(11-1) monoclinic Cs1 O2 Sb1 surface [C2/c], outermost layer O, subsurface Sb, from the bulk band edges by r2SCAN => surface ionization potential (IP) 4.90 eV
ZnIr2S4 [Fd-3m], (110) surface, ending in ZnIrS2 over S, from the bulk band edges by r2SCAN => surface ionization potential (IP) 5.54 eV
NiGa2S4 [P-3m1], (0001) surface, ending in S over Ga, from the bulk band edges by HSE06 => surface ionization potential (IP) 5.40 eV
(100) cubic BaSnO3 surface [Pm-3m], outermost layer SnO2, subsurface BaO, from the bulk band edges by HSE06 => surface ionization potential (IP) 6.59 eV [experimental value: BaSnO3 (Pm-3m): surface ionisation energy = 7.01 eV]
(100) monoclinic Eu1 O7 Si2 Zr1 surface [C2] by r2SCAN => surface ionization potential (IP) 3.02 eV
(151) monoclinic Ge1 K10 Mg1 S20 Sc8 surface [P2/m] by r2SCAN => surface ionization potential (IP) 4.41 eV
monoclinic zinc molybdenum oxide (Zn3Mo2O9) [P21/m], (010) face, outermost layer half a layer of Zn, subsurface 2 O, from the bulk band edges by r2SCAN => surface ionization potential (IP) 7.07 eV
tetragonal potassium manganese chloride (KMnCl3) [P4/mbm], (100) face, 3.4 Å thin film by HSE06+SOC (remark: not the ground state) => surface ionization potential (IP) 6.17 eV
orthorhombic strontium zinc oxide (SrZnO2) [Pnma], (100) face, 5.8 Å thin film by HSE06 => surface ionization potential (IP) 6.02 eV
BaCa2Sb2 [P-3m1], (10-10) surface, ending in half a plane of Ba over CaSb, from the bulk band edges by r2SCAN+rVV10 => surface ionization potential (IP) 3.19 eV
(01-15) delafossite CuInO2 surface, outermost layer half a layer of Cu, subsurface InO2, from the bulk band edges by HSE06 => surface ionization potential (IP) 5.40 eV
LaEr3S6 [P21/m], (001) surface, ending in S over ErS, from the bulk band edges by r2SCAN (remark: 4f levels left out) => surface ionization potential (IP) 5.31 eV
(100) tetragonal Cl4 Cs2 I2 Pd1 surface [I4/mmm], 12.1 Å thin film by PBEsol => surface ionization potential (IP) 6.28 eV
MoTlOCl4 [C2], sheet, 1 layer by MS-PBEl => surface ionization potential (IP) 6.33 eV
orthorhombic cesium copper bromide (CsCuBr3) [C2221], (001) face, outermost layer Br, subsurface Cu, from the bulk band edges by r2SCAN+rVV10 => surface ionization potential (IP) 7.02 eV
orthorhombic zinc oxide (ZnO) [Pnma], (100) face, 19.8 Å thin film by HSE06 => surface ionization potential (IP) 6.76 eV [experimental value: ZnO (P63mc): surface ionisation energy = 7.82 eV (photothreshold)]